Simulation summary

| Formula | Space group | Method | Result |
|---|---|---|---|
| EuB2S4 | P2_1/c | r2SCAN | energy above hull 0.0 meV/atom; cohesive energy 4.84 eV/atom; density 3.86 g/cm³ |
| RbPaNb2O8 | P-3m1 | r2SCAN | energy above hull 101 meV/atom; cohesive energy 6.58 eV/atom; density 4.26 g/cm³; formation energy with spin-orbit coupling -3.026 eV/atom |
| TlSn2(PO4)3 | R-3c | r2SCAN | energy above hull 6 meV/atom; cohesive energy 5.09 eV/atom; density 4.80 g/cm³; formation energy with spin-orbit coupling -2.136 eV/atom |
| C9H18F3O3STe2 | P-1 | r²SCAN+rVV10 | energy above hull 188 meV/atom; cohesive energy 4.09 eV/atom; density 2.33 g/cm³; formation energy with spin-orbit coupling -0.460 eV/atom |
| RbKPuBr6 | P-31c | r²SCAN+rVV10 | energy above hull 49 meV/atom; cohesive energy 3.37 eV/atom; density 3.93 g/cm³; formation energy with spin-orbit coupling -1.783 eV/atom |
| AcCr4Am3O12 | Pm | r²SCAN+U | energy above hull 13 meV/atom; density 9.64 g/cm³; formation energy with spin-orbit coupling -2.977 eV/atom |
| Zn2CrF6 | P2_1/c | r²SCAN+U | energy above hull 80 meV/atom; density 4.36 g/cm³ |
| C18H15N3O4 | P-1 | r²SCAN+rVV10 | energy above hull 252 meV/atom; cohesive energy 5.16 eV/atom; density 1.52 g/cm³ |